Crystal	Space group	Case	Theory	Work of adhesion to Mg(0001) by r2SCAN [J/m²]	Wetting ratio with Mg(0001) by r2SCAN	Energy of the interface with Mg(0001) by r2SCAN [J/m²]
Y5Al2Bi2	Cmce	partner: Mg(0001), face: (0 0 1)	r2SCAN	1.10	0.898	0.54